First-principles data

1. tetragonal Mg1 Ti1 Zr1 in P4/nmm: r2SCAN meta-GGA principal component of the electric field gradient at the magnesium site -1.01 ×10²¹ V/m², asymmetry parameter of the electric field gradient at Mg 0.00, size of the Mg NMR quadrupolar coupling CQ 4.86 MHz, highest Mg NQR frequency 1.46 MHz, principal component of the electric field gradient at the zirconium site -3.12 ×10²¹ V/m², asymmetry parameter of the electric field gradient at Zr 0.00
2. monoclinic Mo1 Nb4 Zr1 in C2/m: r2SCAN meta-GGA (ρλ)_max (worst transport axis) 9.34 ×10⁻¹⁶ Ω m²